Task: estimate the r²SCAN result for the (20-1) surface of NiCr2S4 (C2/m) (ending in S over Cr).
Answer: surface energy 0.58 J/m2

Q: What does r²SCAN+rVV10 give for O5Sn3Te (P21)?
A: The density is 6.56 g/cm³, the energy above competing phases is 46 meV/atom, the cohesive energy is 4.63 eV/atom and the states at Fermi level is 0.07 per eV per atom.

Task: estimate the r²SCAN result for Ni4Pt5 (I4/mmm).
Answer: magnetisation 0.46 T and spin polarisation at Fermi level -40 %

Q: What does r²SCAN give for CuIrSnZr (F-43m)?
A: The formation energy is -0.53 eV/atom.